r2SCAN predicts that Ba₂MgCdAu₄Zn₄ [C2/m] has a Cd-site bond length averaged over the 12 nearest neighbours of 2.975 angstrom.